Calculated properties

| Compound | Symmetry | Case | Functional | Remark | Result |
|---|---|---|---|---|---|
| orthorhombic Sr-In-Al compound Sr8InAl2 | Immm, #71 | - | DFT (r2SCAN) | - | bare plasma frequency ω_pl 1.45 eV; Fermi velocity v_F (rms) 2.84 ×10⁵ m/s; ρ_0 × λ 72.7 ×10⁻¹⁶ Ω m²; lowest Drude plasma frequency 1.20 eV; plasma frequency along the direction where it is highest 1.60 eV; resistivity scaling figure of merit ρλ for the best axis 57.9 ×10⁻¹⁶ Ω m² |
| triclinic Ag2InAsS4 | P1, #1 | - | DFT (r2SCAN) | - | hydrostatic pressure coefficient of the energy gap -82.1 meV/GPa; calculated V(dE_g/dV) 3.02 eV; calculated direct-gap volume deformation potential a_V 2.53 eV; bulk modulus −V(∂P/∂V) 36.7 GPa |
| cubic YCu7O12 (yttrium copper oxide) | Im-3, #204 | - | DFT (r2SCAN) | - | averaged Y self-IFC 120 N/m; averaged Cu self-IFC 335 N/m; averaged O self-IFC 212 N/m |
| monoclinic CaLa2YSe4 (calcium lanthanum yttrium selenide) | P2/m, #10 | - | r²SCAN+rVV10 | - | interband imaginary permittivity ε″ at 0.5 eV 44; interband imaginary permittivity ε″ at 0.75 eV 8.8; interband imaginary permittivity ε″ at 1 eV 3.1; interband imaginary permittivity ε″ at 1.25 eV 1.9; interband imaginary permittivity ε″ at 1.5 eV 1.5; interband imaginary permittivity ε″ at 2 eV 3.0 |
| tetragonal Pt-Cu compound Pt3Cu | I4/mmm, #139 | - | hybrid DFT (HSE06) | - | lowest optical phonon frequency at Γ (imaginary shown as negative) -139.1 cm^-1 |
| orthorhombic ordered Cd0.5Zn0.5Sb(100) surface | P2_12_12_1, #19 | - | r²SCAN+rVV10 | - | E_surf 0.52 J/m2 |
| sinoite (disilicon dinitride oxide) | - | nitrogen–silicon divacancy (VN–VSi) | DFT (r2SCAN) | v_N–v_Si can rearrange into a lower defect; v_N can rearrange into a lower defect; v_Si can rearrange into a lower defect | association energy (V_N^{+} + V_Si^{0} → (V_N–V_Si)^{+}, positive means attraction) 2.84 eV; association energy (V_N^{+} + V_Si^{-} → (V_N–V_Si)^{0}, positive means attraction) 4.60 eV |
| rhombohedral Rb4NaCe3Se8 (rubidium sodium cerium selenide) | R-3m, #166 | - | r²SCAN+rVV10 | - | magnetic moment 0.06 μB per atom |
| sarcopside-type magnesium phosphate | - | - | DFT (r2SCAN) | - | specific heat at constant volume at 298 K 0.797 J g⁻¹ K⁻¹ |
| orthorhombic RbCu2TaTe4 (rubidium copper tantalum telluride) | Ama2, #40 | - | HSE06 with spin–orbit coupling | - | relaxation-time-normalized electrical conductivity of the undoped crystal at 900 K 0.00024 ×10¹⁸ per Ω m s |
| monoclinic zinc arsenate | P2_1/c, #14 | H in an interstitial position (H_i), growth conditions giving the lowest defect formation energy | r²SCAN with HSE06 band edges | further charges may be stable | defect formation energy of the +1 charge state for E_F at the valence band edge -1.91 eV; defect formation energy of the -1 charge state for E_F at the valence band edge 5.95 eV |
| orthorhombic lithium magnesium nitride | Pnma, #62 | free holes | r²SCAN with spin–orbit coupling | - | thermopower at room temperature for a doping level of 1e+18 cm⁻³ 662 uV/K; thermopower at room temperature for a doping level of 1e+19 cm⁻³ 465 uV/K; thermopower at room temperature for a doping level of 1e+20 cm⁻³ 280 uV/K; thermopower at room temperature for a doping level of 1e+21 cm⁻³ 141 uV/K |
| NiAu2Zn2 | C2/m | - | DFT (r2SCAN) | - | 3d-projected electron count per Ni site in the occupied bands 9.1; centre of gravity of the occupied Ni 3d states with respect to the Fermi energy -1.15 eV; 5d-projected electron count per Au site in the occupied bands 9.8; centre of gravity of the occupied Au 5d states with respect to the Fermi energy -5.05 eV; 3d-projected electron count per Zn site in the occupied bands 10; centre of gravity of the occupied Zn 3d states with respect to the Fermi energy -7.64 eV |
| tetragonal Be2SnGeP4(121) surface | I-4, #82 | - | DFT (r2SCAN) | - | E_surf 1.11 J/m2 |
| MoPd2 | Immm | - | DFT (r2SCAN) | - | heat of formation -0.08 eV atom⁻¹ |
| orthorhombic C16H12Br2N4O | Fdd2, #43 | - | r²SCAN+rVV10 | - | c-axis electron effective mass 4.6 mₑ; m_e*[100] 16 mₑ; electron effective mass along the b axis 17 mₑ |
| WC(10-10)/InGaSb2(001) [zincblende (100)] | - | - | r²SCAN+rVV10 | this method failed a lab check: work of separation | work of separation W_sep 1.72 J/m2 |
| monoclinic Fe-Al compound Fe2Al9 | P2_1/c, #14 | - | DFT (r2SCAN) | - | V_zz at the Fe nucleus -1.48 ×10²¹ V/m²; iron electric field gradient (EFG) asymmetry parameter 0.92 |
| CaLa2Pt2 | P4/mbm | - | DFT (r2SCAN) | metallic, and in good metals electrons carry most of the heat | K/G 4.33; longitudinal wave velocity 3.20 km s⁻¹; S-wave velocity V_S 1.34 km s⁻¹; average acoustic velocity 1.52 km s⁻¹; Debye temp. 151 K; minimum phonon thermal conductivity 0.37 W/(m·K) |
| hexagonal Y2PtAs2 (yttrium platinum arsenide) | P6_3mc, #186 | (10-10) surface, t_film = 14.7 Å | DFT-PBEsol | - | work function φ 3.42 eV |
| orthorhombic HoIrGe2 (holmium iridium germanide) | Immm, #71 | - | DFT (r2SCAN) | without LO-TO splitting | highest Γ-point phonon frequency 269 cm^-1 |
| trigonal K2RhO2F | P-3m1, #164 | - | PET-OMat-S (machine-learned potential) | - | cell volume per atom 14.4 Å³/atom |
| LaNiRuSi2 | I-4m2 | - | TM | - | electronic DOS in a window of about ±0.2 eV centered on the Fermi energy 0.524 states/eV per atom |
| orthorhombic Ca-Au-Zn compound CaAuZn | Imm2, #44 | - | DFT (r2SCAN) | - | product of resistivity and electron mean free path along the least favourable axis 21.3 ×10⁻¹⁶ Ω m² |
| triclinic C13H13BrO3S | P-1, #2 | - | r²SCAN+rVV10 | - | m_e* at 12° from the (010) plane normal 2.8 mₑ; electron effective mass along a direction 21° from [1−1−1] 9.7 mₑ; electron effective mass along a direction 5° from [101] 32 mₑ |
| monoclinic AgZnF5 (silver zinc fluoride) | C2/c, #15 | - | DFT (r2SCAN) | - | heat of formation -1.71 eV atom⁻¹ |
| rhombohedral Ba6SrZr(BO3)6 | R-3, #148 | temp. 300 K | DFT (r2SCAN) | - | ω at 50% κ_ph accumulation 40 cm^-1; ω at 90% κ_ph accumulation 115 cm^-1 |
| tetragonal Rh-Pt-Ag compound Rh2Pt9Ag | P4/mmm, #123 | - | DFT (r2SCAN) | - | Fermi-level density of states 1.35 per eV per atom |
| monoclinic SrNb2Se4 (strontium niobium selenide) | P2_1/m, #11 | (001) surface | r²SCAN+rVV10 | - | E_surf 0.67 J/m2 |
| ordered Hf0.5Zr0.5O2 | Pc, #7 | pair made of a La dopant on a Zr site and a Sr dopant on a Hf site (LaZr–SrHf), chemically ordered alloy | hybrid DFT (HSE06) | shallow levels aren't counted | lowest stable q -3 e |
| trigonal Rb3AgPu2O9 (rubidium silver plutonium oxide) | P-3m1, #164 | - | hybrid DFT (HSE06) | - | calculated VBM–CBM gap 2.23 eV |
| monoclinic BiAu3O6 (bismuth gold oxide) | C2/m, #12 | - | DFT (r2SCAN) | - | hydrostatic pressure coefficient of the energy gap -10.8 meV/GPa; calculated V(dE_g/dV) 1.04 eV; calculated direct-gap volume deformation potential a_V 0.72 eV; bulk modulus −V(∂P/∂V) 96.1 GPa |